With rVV10, we obtain for C10H7N3 in P-1 (+2.4% biaxial strain in the (010) plane, other dimensions held) (remark: doubtful: the cell isn't fully relaxed) a theoretical bandgap of 2.1 eV.
Calculations on Pd2CuGa in P4/mmm with HISS yield a theoretical bandgap of 0.0 eV.
Calculations on SrPdZrS3 in P2_1/m with HSE yield a theoretical bandgap of 0.0 eV.
With HSE, we obtain for spodiosite-type Ca2CrO4Cl a theoretical bandgap of 2.3 eV.
With r²SCAN, we obtain for TbRuAsO in P4/nmm (remark: 4f levels left out) a theoretical bandgap of 0.0 eV.
Calculations on TiRhPtZn in I-4m2 with HISS yield a theoretical bandgap of 0.0 eV.
Calculations on KY(TeO3)2 in Pnma with r2SCAN, corrected for spin-orbit coupling yield a theoretical bandgap of 3.4 eV.
With HSE, we obtain for Cu4NiS4 in I-42m a theoretical bandgap of 0.0 eV.